Task: estimate the r²SCAN+rVV10 result for Sn3GeBr8 (R-3m).
Answer: average Bader volume per Sn atom 23.4 Å³, average Bader volume per Ge atom 18.0 Å³ and average Bader volume per Br atom 37.7 Å³

Task: estimate the r²SCAN+rVV10 result for TaOF3 (P42/mnm).
Answer: average Bader volume per Ta atom 9.1 Å³, average Bader volume per O atom 14.2 Å³ and average Bader volume per F atom 14.2 Å³

Task: estimate the r2SCAN result for vanadium ruthenium silicide (V2Ru3Si2) (R3m, #160).
Answer: average Bader volume per V atom 9.6 Å³, average Bader volume per Ru atom 17.1 Å³ and average Bader volume per Si atom 13.4 Å³

Q: What does r2SCAN give for iron gallium germanide (Fe14GaGe) (Cmmm, #65)?
A: The average Bader volume per Fe atom is 11.7 Å³, the average Bader volume per Ga atom is 12.8 Å³ and the average Bader volume per Ge atom is 14.7 Å³.

Q: What does r²SCAN+rVV10 give for Bi2 Pb5 Se6 Te2 (P-3m1, #164)?
A: The average Bader volume per Pb atom is 25.6 Å³, the average Bader volume per Bi atom is 26.2 Å³, the average Bader volume per Te atom is 41.2 Å³ and the average Bader volume per Se atom is 31.9 Å³.

Q: What does r2SCAN give for Y2Cu4Zn5 (Immm)?
A: The average Bader volume per Y atom is 15.7 Å³, the average Bader volume per Cu atom is 15.9 Å³ and the average Bader volume per Zn atom is 16.9 Å³.

Q: What does r2SCAN give for the Ir-Cu-Ga compound Ir3CuGa4 (I4/mmm, #139)?
A: The average Bader volume per Ir atom is 18.5 Å³, the average Bader volume per Cu atom is 12.0 Å³ and the average Bader volume per Ga atom is 10.8 Å³.

Q: What does r²SCAN+rVV10 give for strontium tin antimonide (Sr2SnSb2) (P4/mbm, #127)?
A: The average Bader volume per Sr atom is 20.9 Å³, the average Bader volume per Sn atom is 39.7 Å³ and the average Bader volume per Sb atom is 40.0 Å³.